Simulation summary

formula; symmetry; method; result
triclinic Zr10CrW; P-1, No. 2; PBEsol; unit cell volume (12 atoms) 246.9 Å³
cubic Nb3Ir; Pm-3n, No. 223; PET-MAD-S 1.6 (machine-learned potential); "unit cell volume 136.7 Å³; number of formula units Z 2"
tetragonal ordered MgSn0.5Si0.5N2; I-4, No. 82; rev-vdW-DF2; unit cell volume (16 atoms) 197.7 Å³
orthorhombic LiZnAs; Cmc21, No. 36; MACE-MPA-0+D3(BJ) (machine-learned potential); "unit cell volume 196.1 Å³; number of atoms in the cell 12; volume per atom 16.34 Å³"
Cs3IO4; Imm2; r2SCAN+rVV10; unit cell volume (16 atoms) 383.5 Å³
trigonal KCdBiCl6; P312, No. 149; PBEsol; "unit cell volume 279.8 Å³; number of atoms in the cell 9; volume per atom 31.09 Å³"
rhombohedral SbAs; R3m, No. 160; LDA; unit cell volume (hexagonal axes, 6 atoms) 146.8 Å³
2H-SiC; -; PBE; "unit cell volume 42.21 Å³; number of atoms in the cell 4"
Nb3WO8; P2/m; SevenNet-l3i5 (machine-learned potential); "unit cell volume 147.9 Å³; number of formula units Z 1; volume per atom 12.33 Å³"
rhombohedral CsNa2Sb; R-3m, No. 166; HSE06; unit cell volume (hexagonal axes, Z = 3) 471.5 Å³
trigonal K2NiC2; P-3m1, No. 164; r2SCAN; "unit cell volume 111.3 Å³; number of atoms in the cell 5"
atokite (Pd3Sn); -; r2SCAN; unit cell volume (Z = 1) 64.08 Å³
rhombohedral Cs3Al2GaBi3H3; R3, No. 146; HISS+SOC; unit cell volume (hexagonal axes, 36 atoms) 1078 Å³
monoclinic Mn2Fe2Co; Cm, No. 8; MEAM (force field); unit cell volume (Z = 2) 118.6 Å³
rhombohedral MgTaN2; R-3m, No. 166; r2SCAN; "unit cell volume (hexagonal axes) 124.4 Å³; number of atoms in the cell 12"
triclinic Ti6Sn4W3MoO32; P1, No. 1; r2SCAN; "unit cell volume 526.7 Å³; number of formula units Z 1"
orthorhombic Cd7S3Te4; Imm2, No. 44; PBEsol; unit cell volume (28 atoms) 832.1 Å³
cubic Sc4O; Pm-3m, No. 221; PBEsol; "unit cell volume 90.56 Å³; number of formula units Z 1; volume per atom 18.11 Å³"
4H-SnS2; -; r2SCAN+rVV10; "unit cell volume 138.6 Å³; number of formula units Z 2"
tetragonal LaMgSi; P4/nmm, No. 129; r2SCAN; unit cell volume (Z = 2) 146.3 Å³
HfLiZn; P-6m2; LDA; "unit cell volume 46.78 Å³; number of atoms in the cell 3"
tetragonal GdNbO4; I41/amd, No. 141; SevenNet-l3i5 (machine-learned potential); "unit cell volume 372.0 Å³; number of formula units Z 4"
orthorhombic ordered W0.25Mo0.75Se2; Pmm2, No. 25; rev-vdW-DF2; "unit cell volume 246.3 Å³; number of atoms in the cell 12; volume per atom 20.53 Å³"
orthorhombic LaAgZn; Imm2, No. 44; r2SCAN; "unit cell volume 279.2 Å³; number of formula units Z 4"